Q: What does DFT-r2SCAN give for the Mössbauer signal from 193Ir nuclei in MnFeIr$_2$ (P4/mmm, no. 123)?
A: The isomer shift against Ir metal (Ir) is 0.52 mm/s.